Calculated properties

Crystal; Symmetry; Functional; Result
CaRuAs; P4/nmm; PBEsol+DMFT; electronic heat capacity coefficient γ 7.419 mJ/(mol K²)
ZrSi2O6; C2/c; r2SCAN, harmonic, at constant volume; harmonic heat capacity at 298 K by r2SCAN 144.0 J/(mol K)